First-principles data

* O9V3Zr in C2/c: r2SCAN+U frequency of the softest optical mode at the Brillouin-zone center 51 cm^-1
* columbite-type NiO6V2: r2SCAN+U frequency of the softest optical mode at the Brillouin-zone center 70 cm^-1